Crystal	Symmetry	Method	Remark	Largest imaginary phonon frequency [cm^-1]	Largest phonon frequency in the Brillouin zone [cm^-1]
La₂Ag₂Ti₃O₁₀	I4/mmm	DFT-r2SCAN	has imaginary modes	-197	881